{"formula": "intermetallic PdCu6Au", "sg": "P-6m2", "xc": "DFT (r2SCAN)", "worst-axis ρ0λ [×10⁻¹⁶ Ω m²]": 11.1}
{"formula": "intermetallic BaAu2In2", "sg": "Pnma", "xc": "DFT (r2SCAN)", "In 5p PDOS per atom integrated over occupied states": 2.4, "band center ε_5p − EF of occupied In states [eV]": -2.75}
{"formula": "wurtzite zinc(II) oxide", "case": "In-In pair (InZn–InZn)", "xc": "DFT (r2SCAN)", "Eb for In_Zn (q = +1) + In_Zn (q = +1) ⇌ (In_Zn–In_Zn) (q = +2) (> 0 is attractive) [eV]": -0.47}
{"formula": "Cd3S2Se", "sg": "Imm2", "xc": "PET-MAD-S 1.6 (machine-learned potential)", "remark": "without LO-TO splitting", "ω_max(Γ) [1/cm]": 283}